{"compound": "monoclinic Cd2CaRb2Te4", "space_group": "C2/m, No. 12", "method": "r²SCAN+rVV10 shifted to the HSE06 gap", "refractive index approximately perpendicular to (001) at a wavelength of 589 nm": 2.57, "n (E ∥ b, λ = 589 nm)": 2.63, "n (λ = 589 nm, E at 6° to a)": 2.68}
{"compound": "monoclinic Ru2GaSr6O12", "space_group": "C2/m, No. 12", "method": "r2SCAN meta-GGA", "density of states at the Fermi energy [per eV per atom]": 0.25}
{"compound": "tetragonal Pt2RhMn", "space_group": "P4/mmm, No. 123", "method": "r2SCAN meta-GGA", "volume-normalised absorption cross-section of a small spherical particle in water over 400–700 nm [μm²/μm³]": 12, "volume-normalised absorption cross-section of a small spherical particle in water over 700–1350 nm [μm²/μm³]": 3.3}
{"compound": "tetragonal Cu2Ag2O3", "space_group": "I4_1/amd, No. 141", "method": "r2SCAN meta-GGA", "single-axis rms displacement u_rms (Ag, 298 K) [Å]": 0.134, "single-axis rms displacement u_rms (Cu, 298 K) [Å]": 0.096, "single-axis rms displacement u_rms (O, 298 K) [Å]": 0.109}
{"compound": "monoclinic Ni5CoTi6", "space_group": "C2/m, No. 12", "method": "r2SCAN meta-GGA", "Ti 3d PDOS at E_F (states/eV/Ti atom)": 0.78, "Co 3d PDOS at E_F (states/eV/Co atom)": 0.36, "Ni 3d PDOS at E_F (states/eV/Ni atom)": 0.48}
{"compound": "LiCuCl4", "space_group": "P21/c", "method": "r²SCAN's bands fitted to HSE06's (with spin-orbit coupling)", "band gap used in the calculation (HSE06 with spin-orbit coupling) [eV]": 1.51}
{"compound": "tetragonal CoVBaP2", "space_group": "I-4m2, No. 119", "method": "MACE-MPA-0 (machine-learned potential)", "isotropic shear modulus μ (Hill approximation) [GPa]": 41.24, "Hill-averaged Young's modulus [GPa]": 105.0, "stiffness matrix element C11 [GPa]": 127.7, "stiffness matrix element C12 [GPa]": 48.63, "stiffness matrix element C13 [GPa]": 57.43, "stiffness matrix element C33 [GPa]": 111.0}
{"compound": "film of TiRu(110) on BP(110)", "method": "r²SCAN+rVV10", "remark": "this method failed a lab check: work of separation", "work of separation per unit area [J/m²]": 3.88}
{"compound": "orthorhombic GaIrS", "space_group": "Pmn2_1, No. 31", "method": "DFT (PBEsol)", "harmonic mean of the directional hole effective masses [mₑ]": 0.303, "isotropic shear modulus μ (Hill approximation) [GPa]": 90.03, "Hill-averaged Young's modulus [GPa]": 225.8, "Poisson's ratio from the Hill-averaged bulk and shear moduli": 0.254, "longitudinal acoustic velocity (polycrystalline average) [km/s]": 5.170}
{"compound": "WPt5", "space_group": "P-62m", "system": "at 6 GPa", "method": "CHGNet 0.3.0 (machine-learned potential)", "remark": "without LO-TO splitting", "maximum zone-center phonon frequency (no LO-TO splitting) [1/cm]": 147}
{"compound": "rhombohedral UBi2BaS6", "space_group": "R-3, No. 148", "method": "r²SCAN+rVV10", "m_e* in the ab plane [mₑ]": 17, "effective mass of electrons along the crystallographic c axis [mₑ]": 11}
{"compound": "Cu6Ga", "space_group": "R-3", "method": "r2SCAN meta-GGA", "absolute value of eQV_zz/h at the gallium nucleus [MHz]": 9.32, "maximum gallium nuclear quadrupole resonance (NQR) frequency [MHz]": 4.66}
{"compound": "tetragonal NiMgO2(001) surface", "space_group": "I4_1/amd, No. 141", "system": "terminated by NiMgO2 over NiMgO2", "method": "r²SCAN+U", "surface LUMO depth below the bulk conduction band minimum [eV]": 0.55, "mean of the two principal surface stresses (tension positive) [N/m]": 3.6}
{"compound": "monoclinic copper(I) chromite (CuCrO2)", "space_group": "C2/m, No. 12", "method": "r²SCAN+U", "Pugh's ductility index (B/G)": 2.83, "longitudinal sound velocity [km/s]": 6.74, "sound velocity v_T (shear mode) [km/s]": 3.30, "mean sound speed [km/s]": 3.71, "characteristic Debye temperature Θ [K]": 498, "minimum lattice thermal conductivity [W/m·K]": 1.5}
{"compound": "rhombohedral dibismuth triselenide", "method": "r²SCAN+rVV10", "mean linear thermal expansivity at 1000 K [10⁻⁶/K]": 14.8}
{"compound": "TbIrGe2", "space_group": "Immm", "system": "(103) surface, ending in TbGe2 over 2 Ge", "method": "r2SCAN meta-GGA", "perpendicular relaxation of the outermost terbium atoms away from the slab's central plane [Å]": -0.17, "perpendicular relaxation of the outermost germanium atoms away from the slab's central plane [Å]": -0.06}
{"compound": "rhombohedral Sn2TlLiBr6", "space_group": "R3, No. 146", "method": "r²SCAN+rVV10", "average volume per atom [Å^3/atom]": 33}
{"compound": "orthorhombic titanium(II) telluride (TiTe)", "space_group": "Cmcm, No. 63", "method": "DFT-LDA", "remark": "doubtful: it includes the strain energy of another functional's geometry", "enthalpy of formation [eV/atom]": -0.7}
{"compound": "monoclinic TaLi2O3", "space_group": "Pc, No. 7", "method": "r2SCAN meta-GGA", "computed minimum direct band gap [eV]": 1.33}
{"compound": "tetragonal Cs3SeO4F", "space_group": "I4/mcm, No. 140", "method": "r2SCAN meta-GGA", "avg. Bader charge (Cs) [e]": 0.90, "avg. Bader charge (Se) [e]": 2.91, "avg. Bader charge (O) [e]": -1.18, "avg. Bader charge (F) [e]": -0.89}
{"compound": "Mg2Zn2STe3", "space_group": "Pm", "system": "P substituting for S, 1 in 4", "method": "r2SCAN meta-GGA", "computed max. energy gap near E_F [eV]": 2.123, "computed E_gap (HOMO-LUMO) [eV]": 0.000}
{"compound": "trigonal GaFe2Sr3O9", "space_group": "P-3m1, No. 164", "method": "r²SCAN+U", "bulk elastic modulus [GPa]": 153}
{"compound": "orthorhombic Sn3RhNb12", "space_group": "Pmmm, No. 47", "method": "r2SCAN meta-GGA", "Nb 4d PDOS at E_F (states/eV/Nb atom)": 0.95, "Rh 4d PDOS at E_F (states/eV/Rh atom)": 0.47, "Sn 5s PDOS at E_F (states/eV/Sn atom)": 0.020, "Sn 5p PDOS at E_F (states/eV/Sn atom)": 0.18}
{"compound": "cubic GaRbH4", "space_group": "F-43m, No. 216", "system": "biaxially strained by +0.5% in the (111) plane", "method": "HSE06+BSE", "binding energy of the lowest Q = 0 exciton [eV]": 1.312, "E_opt (first bright exciton) [eV]": 5.076, "index of refraction at 589 nm (excitons included)": 1.839}
{"compound": "half-Heusler NiScSb", "method": "the study of doping limits (r²SCAN, against HSE06's band edges)", "n-type doping limit (E_CBM − E_F) [eV]": -0.839, "p-type doping limit relative to the valence band maximum [eV]": -1.16}
{"compound": "orthorhombic Cu2BaSe2", "system": "fluorine incorporated on the selenium sublattice (F_Se), Wyckoff 4c, x = 0.34, y = 0.25, z = 0.46, in the chemical potential limit that most favors the defect", "method": "r²SCAN with HSE06 band edges", "formation energy for E_F in the middle of the band gap [eV]": 2.42}
{"compound": "AgPd3Se6", "space_group": "P21/m", "method": "r2SCAN meta-GGA", "principal EFG component V_zz at the Ag site [×10²¹ V/m²]": -6.44, "asymmetry parameter η of the Ag EFG tensor": 0.27}
{"compound": "trigonal U2PN2", "space_group": "P-3m1, No. 164", "method": "r2SCAN meta-GGA", "product of resistivity and electron mean free path along the least favourable axis [×10⁻¹⁶ Ω m²]": 55.8, "transport spin polarization P_t [%]": 100}
{"compound": "orthorhombic RuSm3O7", "space_group": "Amm2, No. 38", "method": "r2SCAN meta-GGA", "largest sphere-integrated spin magnetic moment (4f moments omitted) [Bohr magnetons]": 1.52, "energy of the lowest competing magnetic order relative to the lowest altermagnetic order [meV per magnetic atom]": -2.4}
{"compound": "monoclinic FeCaF5", "space_group": "C2/c, No. 15", "method": "r²SCAN+U", "principal EFG component V_zz at the Ca site [×10²¹ V/m²]": -2.41, "asymmetry parameter η of the Ca EFG tensor": 0.57, "absolute value of eQV_zz/h at the calcium nucleus [MHz]": 2.38, "maximum calcium nuclear quadrupole resonance (NQR) frequency [MHz]": 0.492, "principal EFG component V_zz at the Fe site [×10²¹ V/m²]": 5.97, "asymmetry parameter η of the Fe EFG tensor": 0.97}
{"compound": "orthorhombic Cu3Er2TlS5", "space_group": "Cmcm, No. 63", "method": "r2SCAN meta-GGA", "clamped-ion dielectric permittivity ε(∞)": 8.19, "ionic part of the relative permittivity": 10.6, "real part of the refractive index": 2.86, "birefringence": 0.126, "sub-bandgap reflectance": 0.232, "optical polarizability [Å³ per formula unit]": 36.7}
{"compound": "CdHgZnS3", "space_group": "P3m1", "method": "MACE-MPA-0 (machine-learned potential)", "isotropic shear modulus μ (Hill approximation) [GPa]": 17.96, "Hill-averaged Young's modulus [GPa]": 48.44, "stiffness matrix element C11 [GPa]": 80.32, "stiffness matrix element C12 [GPa]": 37.56, "stiffness matrix element C13 [GPa]": 36.87, "stiffness matrix element C33 [GPa]": 99.48}